When SrAl$_2$O$_4$ (strontium aluminate) [P2$_1$/c, No. 14] is calculated with r²SCAN, the magnetic moment is 0.00 μB per formula unit.